lacunar spinel GaMo$_{4}$S$_{8}$ in F$\bar{4}$3m by PBE+U → unit cell volume 1112 Å³, number of atoms in the cell 52
CuSbI$_{4}$ in P2/m by PBEsol+D3 → cell volume (Z = 1) 197.3 Å³, volume per atom 32.88 Å³